Simulation summary

Formula  Space group  System  Method  Result  lab value
AgAsSe2  R-3  -  r²SCAN+rVV10  E$_f$ -0.1 eV per atom  AgAsSe2 (phase not stated): formation enthalpy -54.4 kJ/mol (298 K, EMF)
Al$_5$Ti$_3$  #42  -  AM05  volume per atom 16 Å3/atom  -
GdNbO4  I41/a  +1.2% biaxial strain in the (001) plane  DFT (PBEsol)  magnetization M 1.2 μB/atom  -
C$_6$H$_2$N$_2$S$_2$  #2  -  r²SCAN+rVV10  m$_e$* (17° from [10$\bar{1}$]) 2.4 m_e; m$_e$* (6° from [1$\bar{1}$1]) 3.2 m_e; m$_e$* (13° from [111]) 6.5 m_e  -